Simulation summary

CaSnO3 (space group Pnma) by DFT-r2SCAN -> unit cell volume (Z = 4) 247.4 Å³
Ga4P2AsSb (space group Cm) by DFT-PBE -> unit cell volume (16 atoms) 379.5 Å³
Fe2CuAuP2 (space group P2_1/m, #11) by r²SCAN+rVV10 -> unit cell volume (Z = 4) 309.4 Å³
NiAgCu12Ge2 (space group Imm2, #44) by DFT-PBEsol -> unit cell volume 385.3 Å³, number of formula units Z 2
RbBaSbCl6 (space group P312, #149) by DFT-r2SCAN -> unit cell volume (9 atoms) 336.3 Å³
La3PdN (space group Pnma, #62) by DFT-r2SCAN -> unit cell volume (Z = 4) 498.6 Å³
Al5Ga3N6Sb2 (space group Cm) by DFT-PBEsol -> unit cell volume 454.4 Å³, number of formula units Z 2
FePd4 (space group I4/m, #87) by MACE-MPA-0 (machine-learned potential) -> unit cell volume 148.8 Å³, number of formula units Z 2
CoMnI (space group F-43m, #216) by r²SCAN+rVV10 -> unit cell volume (12 atoms) 206.8 Å³
ScAsO3 (space group R3m, #160) by DFT-r2SCAN -> unit cell volume (hexagonal axes) 217.9 Å³, number of atoms in the cell 15, volume per atom 14.53 Å³
SnCdO2 (space group P4mm, #99) by vdW-DF2 -> unit cell volume (4 atoms) 80.07 Å³, volume per atom 20.02 Å³
NdMoBO6 (space group P2_1, #4) by r²SCAN+rVV10 -> unit cell volume 220.1 Å³, number of formula units Z 2, volume per atom 12.23 Å³
BaInO3 (space group Pm-3m) by DFT-HSE06 -> unit cell volume (Z = 1) 73.99 Å³
Sr4SbAsBr2 (space group I-4m2, #119) by DFT (LDA) -> unit cell volume (16 atoms) 510.8 Å³, volume per atom 31.92 Å³
Sr2TiSnO6 (space group P4/m, #83) by DFT-PBE -> unit cell volume 130.1 Å³, number of formula units Z 1
Ga2NSb (space group Pmc2_1, #26) by SOGGA -> unit cell volume 146.6 Å³, number of formula units Z 2, volume per atom 18.33 Å³
NiSb2 (space group Fm-3m, #225) by optB88-vdW -> unit cell volume (Z = 4) 265.9 Å³
YMoN3 (space group Cmcm, #63) by r²SCAN+SOC -> unit cell volume 270.8 Å³, number of formula units Z 4
Cs4Au2PAs (space group Amm2, #38) by DFT-r2SCAN -> unit cell volume 577.6 Å³, number of atoms in the cell 16
WPt2S4Te2 (space group C2/m) by PET-OMat-S (machine-learned potential) -> unit cell volume 434.3 Å³, number of atoms in the cell 18, volume per atom 24.13 Å³
Ga3Al2PSb3As (space group Cm, #8) by DFT-PBE -> unit cell volume 533.3 Å³, number of formula units Z 2
TiNi3 (space group Fmmm, #69) by EAM (force field) -> unit cell volume 195.1 Å³, number of formula units Z 4, volume per atom 12.20 Å³
SnGe4C (space group I-4m2, #119) by DFT-PBEsol -> unit cell volume (Z = 2) 245.5 Å³
CrFe2Ru (space group I-4m2, #119) by DFT-PBEsol (remark: doubtful) -> unit cell volume (8 atoms) 91.25 Å³
Zr2CoS4 (space group Cm, #8) by DFT-PBEsol -> unit cell volume 255.6 Å³, number of atoms in the cell 14
NaCl-type NpN by DFT-r2SCAN (remark: doubtful) -> unit cell volume (Z = 4) 121.7 Å³, volume per atom 15.21 Å³
TlPtUSe3 (space group Cmcm, #63) by r²SCAN+rVV10 -> unit cell volume (Z = 4) 602.6 Å³
PaPtGa (space group P-62m, #189) by DFT-PBEsol -> unit cell volume (9 atoms) 172.9 Å³
diamond-cubic Ge (space group Fd-3m) by DFT-PBE -> unit cell volume (8 atoms) 191.0 Å³, volume per atom 23.87 Å³
Pt2ZnSn4 (space group R-3m, #166) by PET-OMAD-S (machine-learned potential) -> unit cell volume (hexagonal axes, Z = 3) 449.4 Å³
SrGa2SiO6 (space group P2_1/c, #14) by DFT-r2SCAN -> unit cell volume (40 atoms) 469.6 Å³
CsRbSiTeSeS (space group C2/m) by r²SCAN+rVV10 -> unit cell volume 859.4 Å³, number of formula units Z 4, volume per atom 35.81 Å³